Simulation summary

We ran OFR2 on Zr3N2S [P63/mmc] and found that its density of states within about 0.4 eV of the Fermi level is 0.311 states/eV per atom.
We ran mBEEF on Bi8O2Se3Te [#6] and found that its density of states within about 0.4 eV of the Fermi level is 0.221 states/eV per atom.
When a neutral tantalum vacancy (VTa) in Ta2Ru3In intermetallic [#123] (24 atoms/cell) is calculated with HSE06, the density of states within about 0.4 eV of the Fermi level is 0.113 states/eV per atom.
When a neutral calcium-on-copper antisite defect (CaCu) in Ca4IrCu intermetallic [#15] (24 atoms/cell) is calculated with r²SCAN+SOC, the density of states within about 0.4 eV of the Fermi level is 0.620 states/eV per atom.
When B substituting for N in La3ZnN [R-3c] (1 in 6) is calculated with r2SCAN, the density of states within about 0.4 eV of the Fermi level is 0.688 states/eV per atom.
When ZrCuGeAs [P4/nmm] is calculated with SOGGA, the density of states within about 0.4 eV of the Fermi level is 0.226 states/eV per atom.
When ScPt2Zn intermetallic [#119] is calculated with LDA, the density of states within about 0.4 eV of the Fermi level is 0.337 states/eV per atom.
We ran LDA on a zirconium atom occupying a tungsten lattice site (ZrW) (site 2 of 3) in W3MoCrN5 (tungsten molybdenum chromium nitride) [#156] (1 out of 12) and found that its density of states within about 0.4 eV of the Fermi level is 0.602 states/eV per atom.
When Ni3In2Bi intermetallic [#187] is calculated with OFR2, the density of states within about 0.4 eV of the Fermi level is 0.514 states/eV per atom.
We ran r2SCAN on a lithium atom occupying a silver lattice site (LiAg) in Ag4In intermetallic [#87] (6.25% Li-doped) (remark: doubtful) and found that its density of states within about 0.4 eV of the Fermi level is 0.254 states/eV per atom.
We ran HSE06 on Ba4AgAu2Bi intermetallic [#160] (R3m-type order, 50% pairs of dissimilar atoms) and found that its density of states within about 0.4 eV of the Fermi level is 0.530 states/eV per atom.
When V2Nb2O7 (vanadium niobium oxide) [#12] is calculated with PBEsol, the density of states within about 0.4 eV of the Fermi level is 0.553 states/eV per atom, the spin polarisation near the Fermi level is 58.61 % and the largest spin moment on one atom is 1.945 μB.
When NiPtAl intermetallic [#62] is calculated with r2SCAN, the density of states within about 0.4 eV of the Fermi level is 0.547 states/eV per atom.
We ran SCAN+rVV10 on PtAgF6 [R-3] and found that its density of states within about 0.4 eV of the Fermi level is 0.681 states/eV per atom.
When Pd8AuGe2 (palladium gold germanide) [#12] (under biaxial strain of +3% in the (001) plane) is calculated with PBEsol, the density of states within about 0.4 eV of the Fermi level is 0.502 states/eV per atom, the energy relative to the unstrained cell is 16.73 meV/atom and the mean in-plane stress, positive in tension is 5.629 GPa.
We ran LDA on Nb7Ni intermetallic [#166] (under uniaxial strain of +1% in the [11-20] direction) and found that its density of states within about 0.4 eV of the Fermi level is 0.992 states/eV per atom.